{"formula": "AlAgCl₅", "sg": "C2/c", "case": "absolute temperature 300 K", "xc": "r2SCAN+rVV10", "lattice thermal conductivity along the a axis within a single 100 nm grain [W/mK]": 0.41, "grain-interior phonon thermal conductivity parallel to b at 100 nm grain size [W/mK]": 0.43, "phonon thermal conductivity in the c direction inside one 100 nm grain [W/mK]": 0.81}
{"formula": "SrDy2O4", "sg": "Pnma", "case": "at 300 K", "xc": "DFT-r2SCAN", "lattice thermal conductivity along the a axis within a single 100 nm grain [W/mK]": 2.1, "grain-interior phonon thermal conductivity parallel to b at 100 nm grain size [W/mK]": 5.5, "phonon thermal conductivity in the c direction inside one 100 nm grain [W/mK]": 2.1}
{"formula": "perrhenyl fluoride", "sg": "P2/c", "case": "absolute temperature 300 K", "xc": "r2SCAN+rVV10", "lattice thermal conductivity along the a axis within a single 100 nm grain [W/mK]": 2.9, "grain-interior phonon thermal conductivity parallel to b at 100 nm grain size [W/mK]": 0.78, "phonon thermal conductivity in the c direction inside one 100 nm grain [W/mK]": 0.76}
{"formula": "barium yttrium oxide", "sg": "Cmcm", "case": "absolute temperature 600 K", "xc": "DFT-r2SCAN", "lattice thermal conductivity along the a axis within a single 100 nm grain [W/mK]": 4.1, "grain-interior phonon thermal conductivity parallel to b at 100 nm grain size [W/mK]": 2.0, "phonon thermal conductivity in the c direction inside one 100 nm grain [W/mK]": 2.2}
{"formula": "NbMnBa₂O₆", "sg": "I4/mmm", "case": "absolute temperature 600 K", "xc": "r2SCAN+U", "lattice thermal conductivity along the a axis within a single 100 nm grain [W/mK]": 3.1, "grain-interior phonon thermal conductivity parallel to b at 100 nm grain size [W/mK]": 3.1, "phonon thermal conductivity in the c direction inside one 100 nm grain [W/mK]": 2.2}
{"formula": "stillwellite-type PrGeBO₅", "sg": "P3₁", "case": "absolute temperature 300 K", "xc": "DFT-r2SCAN", "lattice thermal conductivity along the a axis within a single 100 nm grain [W/mK]": 2.0, "grain-interior phonon thermal conductivity parallel to b at 100 nm grain size [W/mK]": 2.0, "phonon thermal conductivity in the c direction inside one 100 nm grain [W/mK]": 3.9}
{"formula": "In₃AsTe₃", "sg": "Cm", "case": "absolute temperature 600 K", "xc": "r2SCAN+rVV10", "lattice thermal conductivity along the a axis within a single 100 nm grain [W/mK]": 0.65, "grain-interior phonon thermal conductivity parallel to b at 100 nm grain size [W/mK]": 1.2, "phonon thermal conductivity in the c direction inside one 100 nm grain [W/mK]": 0.67}
{"formula": "double perovskite TaCrCa₂O₆", "case": "absolute temperature 600 K", "xc": "r2SCAN+U", "lattice thermal conductivity along the a axis within a single 100 nm grain [W/mK]": 2.9, "grain-interior phonon thermal conductivity parallel to b at 100 nm grain size [W/mK]": 2.8, "phonon thermal conductivity in the c direction inside one 100 nm grain [W/mK]": 2.9}
{"formula": "Ge₂ON₂", "sg": "Cmc2₁", "case": "absolute temperature 300 K", "xc": "DFT-r2SCAN", "lattice thermal conductivity along the a axis within a single 100 nm grain [W/mK]": 13, "grain-interior phonon thermal conductivity parallel to b at 100 nm grain size [W/mK]": 17, "phonon thermal conductivity in the c direction inside one 100 nm grain [W/mK]": 18}
{"formula": "Li2Ti3O7", "sg": "P21/m", "case": "at 300 K", "xc": "DFT-r2SCAN", "lattice thermal conductivity along the a axis within a single 100 nm grain [W/mK]": 2.0, "grain-interior phonon thermal conductivity parallel to b at 100 nm grain size [W/mK]": 5.2, "phonon thermal conductivity in the c direction inside one 100 nm grain [W/mK]": 3.5}
{"formula": "Sr₄SbNTe", "sg": "Cmcm", "case": "absolute temperature 600 K", "xc": "r2SCAN+rVV10", "lattice thermal conductivity along the a axis within a single 100 nm grain [W/mK]": 1.0, "grain-interior phonon thermal conductivity parallel to b at 100 nm grain size [W/mK]": 0.50, "phonon thermal conductivity in the c direction inside one 100 nm grain [W/mK]": 1.1}
{"formula": "γ-indium(III) selenide", "sg": "P6₁", "case": "absolute temperature 600 K", "xc": "r2SCAN+rVV10", "lattice thermal conductivity along the a axis within a single 100 nm grain [W/mK]": 0.53, "grain-interior phonon thermal conductivity parallel to b at 100 nm grain size [W/mK]": 0.53, "phonon thermal conductivity in the c direction inside one 100 nm grain [W/mK]": 0.54}
{"formula": "MnMgSbO₆", "sg": "P3̄1c", "case": "absolute temperature 300 K", "xc": "r2SCAN+U", "remark": "metallic, and in good metals electrons carry most of the heat; the lattice part leaves out scattering by electrons, so may be too high", "lattice thermal conductivity along the a axis within a single 100 nm grain [W/mK]": 4.3, "grain-interior phonon thermal conductivity parallel to b at 100 nm grain size [W/mK]": 4.3, "phonon thermal conductivity in the c direction inside one 100 nm grain [W/mK]": 2.7}
{"formula": "HoKP₄O₁₂", "sg": "C2/c", "case": "absolute temperature 600 K", "xc": "DFT-r2SCAN", "lattice thermal conductivity along the a axis within a single 100 nm grain [W/mK]": 1.1, "grain-interior phonon thermal conductivity parallel to b at 100 nm grain size [W/mK]": 0.97, "phonon thermal conductivity in the c direction inside one 100 nm grain [W/mK]": 0.97}
{"formula": "Ni2PtS6", "sg": "C2/m", "case": "at 600 K", "xc": "r2SCAN+rVV10", "lattice thermal conductivity along the a axis within a single 100 nm grain [W/mK]": 1.2, "grain-interior phonon thermal conductivity parallel to b at 100 nm grain size [W/mK]": 24, "phonon thermal conductivity in the c direction inside one 100 nm grain [W/mK]": 8.8}
{"formula": "Zn₄MgO₅", "sg": "P3m1", "case": "absolute temperature 600 K", "xc": "DFT-r2SCAN", "lattice thermal conductivity along the a axis within a single 100 nm grain [W/mK]": 11, "grain-interior phonon thermal conductivity parallel to b at 100 nm grain size [W/mK]": 11, "phonon thermal conductivity in the c direction inside one 100 nm grain [W/mK]": 5.1}